Simulation summary

GGA-PBE gives InBPAs (R3m, #160) a cell volume V (hexagonal axes, Z = 3) of 234.9 Å³. GGA-PBEsol predicts that Cr9Ir (C2/m, #12) (remark: doubtful) has a unit cell volume (Z = 2) of 231.9 Å³. SevenNet-0 (machine-learned potential) predicts that AgCuCoSn (F-43m, #216) has a cell volume (Z = 4) of 248.5 Å³. GGA-PBE predicts that CsCl-type CoSi has a cell volume (Z = 1) of 21.58 Å³.